Simulation summary

[r²SCAN+rVV10] amorphous Si53Mg39La8 oxynitride with 15% N (remark: a learned potential made the glass): density d = 3.21 g/cc